Computed values

Within r2SCAN meta-GGA, Mg3Rh2IrSn3 (space group P-62m, No. 189) is found to have an unscreened plasma energy of the conduction electrons of 3.77 eV, a minimum principal-axis bare plasma energy ħω_p,min of 3.19 eV, a lowest bulk plasmon energy of 16.68 eV, an opaque-surface solar absorptance α_sol of 47 %, a visible light transmission (VLT) through a 10 nm film of 32 % and a width of the photon-energy range with hyperbolic dispersion of 0.00 eV.
Sc2Ni3RhSi4 (space group P-4m2, No. 115) was studied in r2SCAN meta-GGA, where its unscreened plasma energy of the conduction electrons equals 4.55 eV, its minimum principal-axis bare plasma energy ħω_p,min equals 4.14 eV, its lowest bulk plasmon energy equals 18.71 eV, its opaque-surface solar absorptance α_sol equals 45 %, its visible light transmission (VLT) through a 10 nm film equals 29 % and its width of the photon-energy range with hyperbolic dispersion equals 0.00 eV.
Within r2SCAN meta-GGA, Ti4Mo3Rh (space group Pmmm, No. 47) is found to have an unscreened plasma energy of the conduction electrons of 5.98 eV, a minimum principal-axis bare plasma energy ħω_p,min of 4.86 eV, a lowest bulk plasmon energy of 10.95 eV, a plasmonic figure of merit −ε′/ε″ at 633 nm of 0.17, an opaque-surface solar absorptance α_sol of 34 % and a visible light transmission (VLT) through a 10 nm film of 20 %.
Within r2SCAN meta-GGA, Ti3IrAl2N (space group Fd-3m) is found to have an unscreened plasma energy of the conduction electrons of 2.39 eV, a lowest bulk plasmon energy of 19.23 eV, a plasmonic figure of merit −ε′/ε″ at 633 nm of 0.16, an opaque-surface solar absorptance α_sol of 43 %, a visible light transmission (VLT) through a 10 nm film of 29 % and an absorptive part ε2 of the interband dielectric function averaged from 800 to 2500 nm of 42.